Computed values

BaLaAu3 [Cmcm]; DFT (r2SCAN); bulk modulus: 57 GPa
KAgCO3 [Pcca]; DFT (r2SCAN); bulk modulus: 39 GPa